DFT results

crystal & space group & method & result \\
\hline
Ca5Mo4O20As & I41/a & r²SCAN+U & cell volume 1540 Å³; number of atoms in the cell 120 \\
CdHgMgTe3 & P3m1 & PET-OMAD-S (machine-learned potential) & unit cell volume 408.7 Å³; number of atoms in the cell 12; volume per atom 34.06 Å³ \\
In6Pd3Sr2 & P-62m & r²SCAN & conventional cell volume (11 atoms) 274.1 Å³ \\
Ga2Nb5C3 & R-3m & PBEsol & cell volume (hexagonal axes) 405.2 Å³; number of formula units Z 3 \\
NaMg4AlP4 & C2/m & LAK & volume of the unit cell 790.0 Å³; number of formula units Z 4; volume per atom 19.75 Å³ \\
Al3Mn6ZrAs3 & P-6m2 & PET-OMat-S (machine-learned potential) & unit cell volume (Z = 1) 184.9 Å³ \\
Pt2Co & Cmcm & r²SCAN & volume of the conventional unit cell (Z = 4) 170.4 Å³ \\
Ni2W & Immm & r²SCAN & conventional cell volume 72.66 Å³; number of formula units Z 2; volume per atom 12.11 Å³ \\
chalcopyrite Ga2AsP & I-42d & r²SCAN & volume of the conventional unit cell (16 atoms) 343.0 Å³ \\
VTiH3 & Cmmm & r²SCAN & volume of the conventional unit cell (Z = 4) 155.6 Å³; volume per atom 7.780 Å³ \\
AlFe2B2 MAB phase & - & OFR2 & volume of the conventional unit cell 89.88 Å³; number of atoms in the cell 10 \\
Re10VTiN6 & P-6m2 & r²SCAN & unit cell volume 202.5 Å³; number of formula units Z 1 \\